Computed values

- Pt8In2As (space group P4/mmm), (101) surface, ending in half a plane of Pt over Pt and Pt: DFT-r2SCAN surface energy 1.70 J/m2
- CrP2Se6 (space group R3), (0001) surface: r2SCAN+rVV10 surface energy 0.14 J/m2
- Rh4GaGe3 (space group R3), (11-20) surface: DFT-r2SCAN surface energy 1.31 J/m2
- BaBi3(100) surface (space group Pm-3m), terminated by half a layer of Bi over BaBi: r2SCAN+rVV10 surface energy 0.58 J/m2
- BaIrPtGa2 (space group P4/nmm), (100) surface, 6.6 Å film: optB88-vdW (remark: doubtful: it includes the strain energy of another functional's geometry) surface energy 1.17 J/m2
- YPtBi (space group F-43m), (100) surface: r2SCAN+rVV10 surface energy 1.34 J/m2
- Ba6Lu3Cu4InO10Se4 (space group Cm), (010) surface: DFT-r2SCAN surface energy 1.20 J/m2
- As2BeFe2(10-2) surface (space group P21/m): DFT-r2SCAN surface energy 0.82 J/m2
- Br2CsF2Rb(110) surface (space group I4mm), 11.8 Å thick film: DFT-PBEsol surface energy 0.08 J/m2
- Fe3Co3Ni (space group R3m), (11-20) surface, 4.9 Å film: DFT-PBEsol surface energy 2.73 J/m2
- In3Li2Sn3(010) surface (space group Imm2): DFT-r2SCAN (remark: perhaps lowered by a distortion) surface energy 0.64 J/m2
- Te3Tl(321) surface (space group Im-3m): r2SCAN+rVV10 surface energy 0.23 J/m2
- HfIn2O7Si(010) surface (space group Cm), 8.8 Å thick film: DFT-PBEsol surface energy 1.01 J/m2
- BiMg2O4(110) surface (space group P2221): DFT-r2SCAN surface energy 0.65 J/m2
- hexagonal OZr(10-11) surface: DFT-r2SCAN surface energy 1.68 J/m2
- Ga2SbAs (space group I-42d), (211) surface: DFT-r2SCAN surface energy 0.68 J/m2